Simulation summary

formula & symmetry & case & method & remark & result \\
\hline
Pd5SnAs & P4/mmm & (001) surface, ending in half a plane of As over 2 Pd & r²SCAN & - & surface energy 1.1 J/m^2 \\
phenacite-type Ge$_3$N$_4$ & - & H$_{\mathrm{i}}$ & r2SCAN with HSE06 band edges & - & (+/-) transition level above the valence band 3.17 eV; (+/-) transition level below the conduction band 0.53 eV \\
Zr48BO23 & P-31m & no spin & r²SCAN & - & ρ$_{calc}$ 6.86 g/cc; crystal binding energy relative to isolated atoms 6.70 eV/atom; DOS at E$_F$ 0.394 per eV per atom \\
MgAlO(PO$_4$) & P2$_1$/c & (1 0 0) surface plane, outermost layer Mg, subsurface O, from the bulk band edges & r²SCAN & - & conduction band minimum below the vacuum level 1.7 eV \\
LaNi$_4$Sn$_2$ & I4/mcm & - & r²SCAN & - & formation energy from the elements -0.4 eV/atom \\
Sc4SbTe3 & I4/mmm & - & PBEsol+SOC & - & electron-phonon coupling strength 0.50; partial λ of the lowest three phonon branches relative to λ$_{tot}$ 21 %; superconducting transition temperature 0.88 K; anisotropic superconducting transition temperature 1.1 K; McMillan superconducting critical temperature 1.1 K; Tc (Allen-Dynes) 1.1 K \\
Cu2ZnIn2Se5 & Cm & - & HSE06 & - & average volume per atom 25 Å³/atom \\
IrSbTe & P213 & - & WC & - & calculated E$_g$ (direct) 1.108 eV \\
Er$_6$C$_3$Te$_2$ & P$\bar{3}$m1 & - & r²SCAN & - & formation energy from the elements -0.9 eV/atom \\
ordered zincblende SiGe & - & W$_{\mathrm{i}}$ migration, charge state 0 & RPA+ on HSE06's orbitals & At the highest saddle the closed shell isn't the lowest electronic state; If the spin changes on the way, to 2 unpaired electrons, the barrier in r2SCAN could be as low as 2.16 eV; If the spin changes on the way, to 2 unpaired electrons, the barrier in HSE06 could be as low as 2.18 eV; If the spin changes on the way, to 4 unpaired electrons, the barrier in r2SCAN in the smaller cell could be as low as 2.20 eV; HSE06's own value at that k-point differs by 0.33 eV from that with the cell's usual sampling, so the defect's levels disperse or its state differs & ΔE$_m$ for three-dimensional migration 2.57 eV \\
Ca$_7$SnGe$_2$N$_2$ & Cmmm & - & r²SCAN & - & occupation n_5s per Sn atom 1.7; centre of gravity of the occupied Sn 5s states with respect to the Fermi energy -6.56 eV; occupation n_5p per Sn atom 4.4; centre of gravity of the occupied Sn 5p states with respect to the Fermi energy -0.99 eV; occupation n_4s per Ge atom 1.7; centre of gravity of the occupied Ge 4s states with respect to the Fermi energy -8.04 eV \\
Gd2Be2GeO7 & P-421m & - & r²SCAN & the magnetic order is undecided & largest atomic magnetic moment 6.87 μ_B; μ_0M_s 0.00 T; magnetic energy difference ΔE = E$_{other}$ − E$_{FM}$ (lowest-energy other order) -1 meV per magnetic atom \\
TiNb4Rh5 & P4/mmm & - & r²SCAN & - & formation energy from the elements -0.5 eV/atom \\
FrPbF$_3$ & R3c & In$_{\mathrm{Pb}}$, 1 in 6 & HSE06 & - & a-axis lattice constant 6.860 Å; unit-cell parameter c 16.72 Å; mean distance between the dopant and its 6 nearest neighbours 2.307 Å; relative change in volume per atom -2.021 % \\
ScF3 & Pm-3m & - & HSE06 & - & calculated direct band gap 9.31 eV \\
MnH2CPO6 & C2/m & neutral H vacancy, H-rich & r2SCAN+U & - & change in total magnetic moment 1 μ_B \\
TlNdP$_2$S$_7$ & P2$_1$/c & - & r2SCAN+rVV10 & - & b-axis hole effective mass 1.1 m0; hole eff. mass (10° from [10$\bar{1}$]) 1.4 m0; hole eff. mass (13° from [101]) 2.4 m0 \\
In3UI2Br6 & C2/m & - & r2SCAN+U shifted to the HSE06 gap & - & zero-frequency electronic refractive index 2.55; high-frequency relative permittivity 6.49; refractive index n (λ = 589 nm) 2.02; birefringence in the long-wavelength limit 0.597; birefringence at 589 nm 0.468; direct absorption onset at α = 1 μm⁻¹ 0.61 eV \\
CoIrSb$_2$ & P$\bar{3}$m1 & - & r²SCAN & - & g(E$_F$) 0.48 per eV per atom \\
Na$_3$Tl$_3$VCl$_8$ & R$\bar{3}$m & - & r2SCAN+U+rVV10 & - & average volume per atom 27 Å³/atom \\
Ni3MoO4(TeO3)2 & P212121 & - & r2SCAN+U & - & separation of the two highest valence bands in the VBM spin channel 0.00 eV \\
cubic FeCo(110) on a hexagonal WSe$_2$(0001) substrate & - & - & r2SCAN+rVV10 with HSE06 band edges & this method failed a lab check: a barrier's change between two metals on one substrate & n-type Schottky barrier height 0.61 eV; p-type Schottky barrier height 0.80 eV \\
Mn$_3$C & Pnma & - & r²SCAN & without LO-TO splitting & highest phonon wavenumber at q = 0 (without LO–TO splitting) 579 cm^-1 \\
Li$_2$GeF$_6$ & P321 & - & r²SCAN & - & occupation n_4s per Ge atom 0.5; occupied Ge 4s band centre relative to the VBM -6.27 eV; occupation n_4p per Ge atom 0.7; occupied Ge 4p band centre relative to the VBM -3.58 eV; occupation n_2p per F atom 5.6; occupied F 2p band centre relative to the VBM -1.47 eV \\
Ag$_2$PdS$_2$ & Cmc2$_1$ & - & PBEsol & doubtful: the gap is so narrow that the bands may be crossed or inverted & calculated E$_g$ (direct) 0.303 eV \\
Ta$_3$NbO$_{10}$ & P1 & -1.5% uniaxial strain along [100] & HSE06 & - & calculated band-gap energy 4.4 eV \\
Ba$_3$S$_2$Te & P$\bar{3}$m1 & on the lattice of Pb3S2Te & PBEsol & - & lowest optical phonon frequency at Γ (imaginary shown as negative) 89.38 cm^-1 \\
Ca$_2$NiIr$_3$Sb$_4$ & P$\bar{4}$m2 & - & r²SCAN & - & occupation n_5p per Sb atom 3.6; centre of gravity of the occupied Sb 5p states with respect to the Fermi energy -4.19 eV \\
HfMn$_2$As$_2$ & I4/mmm & +1% biaxial strain in the (110) plane, other dimensions held & PBEsol+DMFT & - & calculated band-gap energy 0.0 eV \\
Sr$_2$Mg$_4$Sn$_3$Ge & P$\bar{4}$m2 & - & r²SCAN & - & reflectance at 450 nm 56 %; reflectance at 550 nm 47 %; reflectance at 633 nm 38 %; reflectance at 650 nm 37 % \\
K$_3$Tl$_2$AgI$_6$ & C2/m & - & r2SCAN+rVV10 & - & calculated minimum vertical band gap in the presence of SOC 3.12 eV \\
Ca2CuZn6 & P-3m1 & - & r²SCAN & - & bulk modulus 63 GPa \\